First-principles data

Boltzmann equation in r2SCAN+U, with Mg's mass set to 63.5 predicts that CuMg$_{2}$V$_{2}$O$_{8}$ [P2$_{1}$/c] (temperature: 300, mass of: Mg, mass: 63.5) (remark: without scattering by spins) has a b-axis lattice thermal conductivity κ$_{l}$ at T = 300 K from Boltzmann transport theory in r2SCAN+U, with one element assigned a different mass of 6.63 W/m·K and a lattice thermal conductivity along the c axis at 300 K (BTE, r2SCAN+U, one element's mass altered) of 5.65 W/m·K.